Computed values

compound, symmetry, functional, cell volume V (12 atoms) [Å³]
MgAgAs-type TiPtGe, -, PET-OMat-S (machine-learned potential), 214.8
In₃Ga₃As₂Sb₄, "P3m1, No. 156", SevenNet-l3i5 (machine-learned potential), 371.9